Li2RuNbO6 (Pc, no. 7), bands: pbesol by constrained RPA (on PBEsol's bands without spin) -> U_cRPA (frontier d bands) 1.8 eV, on-site exchange interaction J of the frontier d bands in the constrained random-phase approximation 0.20 eV, correlation strength U/W of the frontier d bands from constrained RPA 0.81, energy needed to transfer an electron from one ion to another, normalized by its orbitals' broadening from hopping 1.09